compound, space group, method, result
SrMgAlSn2, I-4m2, r2SCAN, "Drude plasma frequency 4.17 eV; vF,rms 7.55 ×10⁵ m/s; ρ0λ product 23.7 ×10⁻¹⁶ Ω m²; minimum plasma frequency 3.18 eV; largest principal plasma frequency 5.65 eV; ρλ along the most favorable axis 13.9 ×10⁻¹⁶ Ω m²"
Hf3Ni2Rh, Cmmm, r2SCAN, "ħω_p (intraband, unscreened) 4.38 eV; minimum unscreened ħω_p over polarizations 3.22 eV; lowest plasmon excitation energy 14.62 eV; negative of the ratio of the real to the imaginary part of the permittivity at 633 nm 0.07; solar energy absorption of an opaque layer 42 %; visible light transmittance of a 10 nm film 35 %"
R-3 Pd20Te7(11-20) on Im-3m Ta(110), -, r2SCAN+rVV10, interfacial work of separation 4.17 J m⁻²; minimum distance across the interface d_min 2.62 angstrom; work function difference (Pd20Te7 minus Ta) -0.08 eV
Sr2EuSbBr3, P4/mmm, r2SCAN+rVV10, effective mass of electrons 0.43 mₑ
LiS2, P21/c, r2SCAN, effective mass of electrons 0.82 mₑ
SrMg7Zn5, Imm2, r2SCAN, shear modulus 32.7 GPa; Young modulus 80.3 GPa; Poisson ratio (ν) 0.23; calculated density 3.75 g/cm3; bulk modulus under hydrostatic loading 49.0 GPa; universal elastic anisotropy index 0.14
SrLa3Pt8, R3m, r2SCAN, D(EF) with spin-orbit interaction 0.55 per eV per atom
NbBr4, C2/m, r2SCAN+rVV10, vibrational free energy at 50 K 24 meV per atom; vibrational free energy at 100 K 18 meV per atom; vibrational free energy at 200 K -8 meV per atom; vibrational free energy at 298 K -44 meV per atom; vibrational free energy at 600 K -200 meV per atom; vibrational free energy at 1000 K -467 meV per atom